Calculated properties

r²SCAN gives ordered Ba0.25Ca0.75Pd2 [P3m1] a formation energy per atom of -0.65 eV per atom.